Calculated properties

Within r2SCAN+rVV10, RbK2MgCl5 [Immm] is found to have a convex hull distance ΔE_hull of 16 meV per atom, a cohesive energy of 3.51 eV atom⁻¹ and a ρ_calc of 2.38 g/cm^3. Within r2SCAN meta-GGA, I1 In1 O8 Sc2 [Cmmm] is found to have a convex hull distance ΔE_hull of 0.0 meV per atom, a cohesive energy of 4.98 eV atom⁻¹, a ρ_calc of 5.25 g/cm^3 and an E_form (SOC) of -2.105 eV atom⁻¹. Within r2SCAN meta-GGA, SrCaIn4O8 [R3m] is found to have a convex hull distance ΔE_hull of 104 meV per atom, a cohesive energy of 4.73 eV atom⁻¹ and a ρ_calc of 5.78 g/cm^3. Ca1 Ge1 Sr1 [P-62m] was studied in r2SCAN meta-GGA, where its convex hull distance ΔE_hull equals 42 meV per atom, its cohesive energy equals 3.27 eV atom⁻¹ and its ρ_calc equals 3.62 g/cm^3. Within r2SCAN+U, Mn5 O8 [C2/m] is found to have a convex hull distance ΔE_hull of 0.0 meV per atom and a ρ_calc of 4.89 g/cm^3. In experiments on it, the density is 4.85 g/cm³ (monoclinic, 293 K). Within r2SCAN meta-GGA, sillenite Bi12GeO20 is found to have a convex hull distance ΔE_hull of 0.0 meV per atom, a cohesive energy of 4.03 eV atom⁻¹, a ρ_calc of 9.10 g/cm^3 and an E_form (SOC) of -1.208 eV atom⁻¹. When Bi12GeO20 (I23) is measured, the density is 9230 kg/m³, or 9.23 g/cm³ (cubic, single crystal). Cl4 Cs1 Pd1 Tl1 [Pmmm] was studied in r2SCAN+rVV10, where its convex hull distance ΔE_hull equals 26 meV per atom, its cohesive energy equals 3.18 eV atom⁻¹, its ρ_calc equals 4.24 g/cm^3 and its E_form (SOC) equals -1.323 eV atom⁻¹. FeOSe [P21/c] was studied in r2SCAN meta-GGA, where its convex hull distance ΔE_hull equals 460 meV per atom, its cohesive energy equals 3.93 eV atom⁻¹ and its ρ_calc equals 5.87 g/cm^3. Within r2SCAN+U+rVV10, VHBr4 [C2/c] is found to have a convex hull distance ΔE_hull of 52 meV per atom and a ρ_calc of 3.58 g/cm^3. LiSc2Br6 [C2/c] was studied in r2SCAN+rVV10, where its convex hull distance ΔE_hull equals 18 meV per atom, its cohesive energy equals 3.93 eV atom⁻¹ and its ρ_calc equals 3.94 g/cm^3. beta-BaV2(P2O7)2 was studied in r2SCAN+U, where its convex hull distance ΔE_hull equals 0.0 meV per atom and its ρ_calc equals 3.41 g/cm^3. Within r2SCAN meta-GGA, Ag2 S3 Si1 [C2/c] is found to have a convex hull distance ΔE_hull of 108 meV per atom, a cohesive energy of 3.58 eV atom⁻¹ and a ρ_calc of 4.40 g/cm^3. Measurements on Ag2 S3 Si1 (monoclinic, P21/c) find a density of 4.3988 g/cm³ (calculated from X-ray cell). Fr2 Nb1 Rb1 Te4 [I-42m] was studied in r2SCAN+rVV10, where its convex hull distance ΔE_hull equals 13 meV per atom, its ρ_calc equals 5.05 g/cm^3 and its E_form (SOC) equals -0.939 eV atom⁻¹. C12H6N18ORb2 [C2/c] was studied in r2SCAN+rVV10, where its convex hull distance ΔE_hull equals 141 meV per atom, its cohesive energy equals 5.18 eV atom⁻¹ and its ρ_calc equals 1.97 g/cm^3. Within r2SCAN+rVV10, C5H9NO6S [P-1] is found to have a convex hull distance ΔE_hull of 127 meV per atom, a cohesive energy of 4.54 eV atom⁻¹ and a ρ_calc of 1.71 g/cm^3. Sn(SO3)2 [P21/c] was studied in r2SCAN meta-GGA, where its convex hull distance ΔE_hull equals 53 meV per atom, its cohesive energy equals 4.25 eV atom⁻¹, its ρ_calc equals 3.59 g/cm^3 and its E_form (SOC) equals -1.333 eV atom⁻¹. Within r2SCAN+rVV10, C4H6N6O5 [P21] is found to have a convex hull distance ΔE_hull of 520 meV per atom, a cohesive energy of 4.37 eV atom⁻¹ and a ρ_calc of 1.83 g/cm^3. Within r2SCAN+rVV10, Ag3 Br8 Mg1 Rb3 [R-3m] is found to have a convex hull distance ΔE_hull of 63 meV per atom, a cohesive energy of 2.97 eV atom⁻¹ and a ρ_calc of 4.38 g/cm^3. Within r2SCAN+rVV10, Hf2 Ra3 Se7 [I4/mmm] is found to have a convex hull distance ΔE_hull of 4 meV per atom, a cohesive energy of 5.06 eV atom⁻¹, a ρ_calc of 7.20 g/cm^3 and an E_form (SOC) of -1.952 eV atom⁻¹. γ-copper(I) bromide [F-43m] was studied in r2SCAN meta-GGA, where its convex hull distance ΔE_hull equals 48 meV per atom, its cohesive energy equals 2.94 eV atom⁻¹ and its ρ_calc equals 5.27 g/cm^3. In the lab, it shows a cohesive energy of 557 kJ/mol (heats of formation) and a density of 5.1 g/cm³. Nb1 Ni1 O4 [P2/c] was studied in r2SCAN+U, where its convex hull distance ΔE_hull equals 109 meV per atom and its ρ_calc equals 5.75 g/cm^3. Within r2SCAN+rVV10, C4H16Cl2N8NiS4 [I4] is found to have a convex hull distance ΔE_hull of 67 meV per atom, a cohesive energy of 3.96 eV atom⁻¹ and a ρ_calc of 1.81 g/cm^3. Cs2 Cu1 F8 [C2/m] was studied in r2SCAN meta-GGA, where its convex hull distance ΔE_hull equals 27 meV per atom, its cohesive energy equals 2.92 eV atom⁻¹ and its ρ_calc equals 3.96 g/cm^3. Within r2SCAN+U, B4 Ni1 O10 Y2 [P2_1/c] is found to have a convex hull distance ΔE_hull of 0.0 meV per atom and a ρ_calc of 4.77 g/cm^3. Within r2SCAN meta-GGA, F6 Hf1 Sn1 [Fm-3m] is found to have a convex hull distance ΔE_hull of 75 meV per atom, a cohesive energy of 5.24 eV atom⁻¹, a ρ_calc of 4.00 g/cm^3 and an E_form (SOC) of -3.369 eV atom⁻¹. V2Sb(PO4)3 [C2/c] was studied in r2SCAN+U, where its convex hull distance ΔE_hull equals 59 meV per atom, its ρ_calc equals 3.64 g/cm^3 and its E_form (SOC) equals -2.362 eV atom⁻¹. Within r2SCAN meta-GGA, RbTlSO4 [Cmcm] is found to have a convex hull distance ΔE_hull of 30 meV per atom, a cohesive energy of 4.13 eV atom⁻¹, a ρ_calc of 4.95 g/cm^3 and an E_form (SOC) of -1.651 eV atom⁻¹. Al1 Pt2 Sb1 Ti2 [I-42d] was studied in r2SCAN meta-GGA, where its convex hull distance ΔE_hull equals 0.0 meV per atom, its cohesive energy equals 5.48 eV atom⁻¹, its ρ_calc equals 9.33 g/cm^3 and its E_form (SOC) equals -0.998 eV atom⁻¹. Within r2SCAN+rVV10, Br1 Cl4 Ta1 [P-1] is found to have a convex hull distance ΔE_hull of 2 meV per atom, a cohesive energy of 4.04 eV atom⁻¹, a ρ_calc of 4.11 g/cm^3 and an E_form (SOC) of -1.529 eV atom⁻¹. F6 Fe1 Yb1 [R-3] was studied in r2SCAN+U, where its convex hull distance ΔE_hull equals 41 meV per atom, its ρ_calc equals 4.63 g/cm^3 and its E_form (SOC) equals -3.337 eV atom⁻¹. Within r2SCAN meta-GGA, Al1 Cs2 H6 Na1 [R-3m] is found to have a convex hull distance ΔE_hull of 0.0 meV per atom, a cohesive energy of 2.34 eV atom⁻¹ and a ρ_calc of 3.29 g/cm^3. K6 Ni1 O8 Si2 [P-1] was studied in r2SCAN+U, where its convex hull distance ΔE_hull equals 27 meV per atom and its ρ_calc equals 2.78 g/cm^3.